When FeB-type MnB (space group Pnma) (j: 1.1, double counting: fixed, bands: r2scan, kelvin: 600) is calculated with r2SCAN+DMFT at 600 K with J = 1.1 eV and a fixed double counting, the resistivity change with the assumed scattering rate scaled by 0.1 is 2 %, the paramagnetic PF (DMFT, 600 K) is 0.0 μW/(cm K²) and the paramagnetic DMFT electronic thermal conductivity at 600 K is 8.7 W m-1 K-1.